Simulation summary

We ran r²SCAN on CaPdSi3 (Cmmm) (on the lattice of CaNiSi3) and found that its average nearest-neighbor distance is 2.429 Å and its ⟨dNN⟩ (Pd site, 5-fold coordination) is 2.339 Å.
We ran HSE06 on HfZrO₄ (hafnium zirconium oxide) (Cmmm) (+0.75% shear, axes [100] and [001]) and found that its average nearest-neighbor distance is 2.082 Å, its shortest O–X distance (X in the first shell) is 2.078 Å and its largest O–ligand distance in the first coordination shell is 2.104 Å.
When the (110) surface of Pb₃SnSe₄ (lead tin selenide) (P4/mmm) (slab thickness = 9.1 Å) is calculated with HSE06, the average nearest-neighbor distance is 2.970 Å, the separation of the film's two opposite outermost atomic planes is 6.047 Å and the shortest nearest-neighbor distance is 2.882 Å.
We ran r²SCAN on LiScC (lithium scandium carbide) (F4̄3m) (+2% [111] uniaxial strain, lateral dimensions fixed) and found that its average nearest-neighbor distance is 2.307 Å, its shortest Li–X distance (X in the first shell) is 2.305 Å and its largest Li–ligand distance in the first coordination shell is 2.358 Å.
When In₃P₂Sb (P3m1) (constrained to the In₃P₂As lattice) is calculated with r²SCAN, the average nearest-neighbor distance is 2.539 Å and the ⟨dNN⟩ (Sb site, 4-fold coordination) is 2.702 Å.
When Y₃Lu₃Ta₂O₁₄ (yttrium lutetium tantalum oxide) (C2) (+3.6% shear, axes [010] and [001]) is calculated with r²SCAN, the average nearest-neighbor distance is 2.083 Å, the shortest O–X distance (X in the first shell) is 1.920 Å and the largest O–ligand distance in the first coordination shell is 2.395 Å.
When Cd2GePbP4 (I-4) (on the lattice of Zn2GePbP4) is calculated with r²SCAN, the average nearest-neighbor distance is 2.340 Å and the ⟨dNN⟩ (Cd site, 4-fold coordination) is 2.461 Å.
When Ca2MgHgSb4 (I-4m2) (on the lattice of Ca2MgHgAs4) is calculated with r²SCAN, the average nearest-neighbor distance is 2.912 Å and the average Sb-site bond length (first coordination sphere) is 2.967 Å.
When the (11-20) surface of Li4SrBi2 (R-3m) (7.2 Å film) is calculated with HSE06, the average nearest-neighbor distance is 2.805 Å, the separation of the film's two opposite outermost atomic planes is 4.949 Å and the shortest nearest-neighbor distance is 2.653 Å.
We ran r²SCAN on the Ag-La-Sn compound AgLaSn (P6₃/mmc) (constrained to the MgLaSn lattice) and found that its average nearest-neighbor distance is 3.074 Å and its ⟨dNN⟩ (Ag site, 3-fold coordination) is 2.875 Å.